{"formula": "CsCl-type scandium monoarsenide", "sg": "#221", "xc": "DFT-r2SCAN", "magnetic moment [μB per formula unit]": 0.00}
{"formula": "V4GaC3", "sg": "#194", "xc": "DFT-r2SCAN", "magnetic moment [μB per formula unit]": 0.00}
{"formula": "Te3Se3", "sg": "#8", "xc": "r2SCAN+rVV10", "magnetic moment [μB per formula unit]": 0.00}
{"formula": "PdPtSi2", "sg": "#11", "xc": "DFT-r2SCAN", "magnetic moment [μB per formula unit]": 0.00}
{"formula": "SrMg2Al2N4", "sg": "#83", "xc": "DFT-HSE06", "magnetic moment [μB per formula unit]": 0.00}
{"formula": "Ti2MnSe6", "sg": "#12", "xc": "DFT-PBEsol", "magnetic moment [μB per formula unit]": 2.82}
{"formula": "pseudo-hollandite TlCr5Se8", "xc": "DFT-r2SCAN", "magnetic moment [μB per formula unit]": 15.00}
{"formula": "TbTl7", "sg": "#225", "xc": "DFT-r2SCAN", "remark": "4f moments left out", "magnetic moment [μB per formula unit]": 0.00}
{"formula": "FeCo3PtNi3", "sg": "#115", "xc": "DFT-PBE", "remark": "another spin order may be lower", "magnetic moment [μB per formula unit]": 9.83}
{"formula": "dysprosium ferrite (DyFeO3)", "sg": "#62", "xc": "r2SCAN+U", "remark": "4f moments left out", "magnetic moment [μB per formula unit]": 0.00}
{"formula": "tetragonal gadolinium dicarbide", "xc": "r2SCAN+rVV10", "remark": "in its own antiferromagnetic order", "magnetic moment [μB per formula unit]": 0.00}
{"formula": "LiTi3O4", "sg": "C2/m", "xc": "DFT-r2SCAN", "remark": "the magnetic order is undecided", "magnetic moment [μB per formula unit]": 0.2}
{"formula": "CsMnFeCl6", "sg": "#149", "xc": "DFT-HSE06", "remark": "not the ground state", "magnetic moment [μB per formula unit]": 10.00}
{"formula": "LaScC2", "sg": "I-4", "xc": "r2SCAN+rVV10", "magnetic moment [μB per formula unit]": 0.00}
{"formula": "Bi2SeS2", "sg": "#166", "xc": "r2SCAN+D4", "magnetic moment [μB per formula unit]": 0.00}
{"formula": "Cu2NiSnO4", "sg": "#10", "xc": "DFT-HSE06", "remark": "other calculations of this phase find no net moment", "magnetic moment [μB per formula unit]": 2.0}